1. trigonal Cs2KAt3 (space group P-3m1): HSE calculated Eg (direct) 4.02 eV, calculated band-gap energy (incl. SOC) 3.12 eV, calculated minimum direct band gap with spin-orbit coupling 3.12 eV
2. CdSiP2 (space group I-42d): r²SCAN+rVV10 calculated Eg (direct) 1.53 eV; vs experiment: smallest direct gap 2.75 eV (chalcopyrite, 300 K, electroreflectance)
3. Ba2Mn(AsO4)2 (space group P-1): r²SCAN+U calculated Eg (direct) 2.77 eV
4. Mn2IrS6 (space group P-1): HSE calculated Eg (direct) 0.71 eV, calculated band-gap energy (incl. SOC) 0.67 eV
5. cubic MgCd3Se4 (space group P-43m): r²SCAN calculated Eg (direct) 1.57 eV
6. trigonal Sr2Bi2S5 (space group P-3m1): r²SCAN calculated Eg (direct) 1.61 eV
7. BiSbTe2Se2 (space group Cm): HSE calculated Eg (direct) 0.98 eV
8. C6H16Cl2CuN8O2S2 (space group P21/c): HSE calculated Eg (direct) 2.68 eV
9. cubic Cs2SrCaCl6 (space group Fm-3m): HSE calculated Eg (direct) 6.61 eV, calculated band-gap energy (incl. SOC) 6.59 eV
10. monoclinic Rb2U3OsO12 (space group C2/m): HSE calculated Eg (direct) 2.23 eV
11. triclinic C12H11NO4 (space group P-1): HSE calculated Eg (direct) 4.00 eV, calculated band-gap energy (incl. SOC) 3.92 eV
12. monoclinic DyWO4Cl (space group C2/m): r²SCAN (remark: 4f levels left out) calculated Eg (direct) 3.96 eV, calculated band-gap energy (incl. SOC) 3.56 eV, calculated minimum direct band gap with spin-orbit coupling 3.91 eV
13. hexagonal LiMg(NH3)2(BH4)3 (space group P63/m): HSE calculated Eg (direct) 7.89 eV, calculated band-gap energy (incl. SOC) 7.89 eV
14. triclinic C10H8CuN2O6V2 (space group P-1): HSE calculated Eg (direct) 3.46 eV
15. monoclinic Na2YSbTe4 (space group P2/m): HSE calculated Eg (direct) 1.72 eV, calculated band-gap energy (incl. SOC) 1.31 eV, calculated minimum direct band gap with spin-orbit coupling 1.51 eV
16. triclinic PdVF6 (space group P-1): HSE calculated Eg (direct) 3.26 eV
17. triclinic V3Sb(PO4)6 (space group P1): HSE calculated Eg (direct) 1.85 eV, calculated band-gap energy (incl. SOC) 1.83 eV
18. ferrous aluminate spinel: MS2 calculated Eg (direct) 1.05 eV
19. rhombohedral Ge3Sb4Se9S3 (space group R3c): HSE calculated Eg (direct) 2.01 eV
20. arsenopyrite (iron arsenide sulfide): GW (G0W0@r²SCAN) calculated Eg (direct) 0.99 eV, QP renormalization factor Z_VBM 0.67, QP weight at the CBM 0.68, calculated band-gap energy (incl. SOC) 0.87 eV, calculated minimum direct band gap with spin-orbit coupling 0.98 eV; vs experiment: band gap 0.78 eV
21. rhombohedral Mg4ZnSe5 (space group R3m): HSE calculated Eg (direct) 3.05 eV
22. tetragonal Ba4Bi2Te (space group I-42d): HSE calculated Eg (direct) 1.45 eV
23. BaAs2 (space group Pc): HSE calculated Eg (direct) 0.85 eV
24. 3R-tungsten(IV) sulfide: HSE calculated Eg (direct) 2.32 eV, calculated band-gap energy (incl. SOC) 1.45 eV, calculated minimum direct band gap with spin-orbit coupling 2.03 eV; vs experiment: smallest direct gap 2.06 eV (3R, 77 K, A exciton transition energy, exciton binding not added), optical gap 2.07 eV (3R)